DFT results

With HSEsol, we obtain for Li₄NbCu₃O₈ (#12) (remark: another spin order may be lower) a total spin moment of 4.00 μB/formula unit.
Calculations on In4SbP3 (Amm2) with r²SCAN+rVV10 yield a total spin moment of 0.00 μB/formula unit.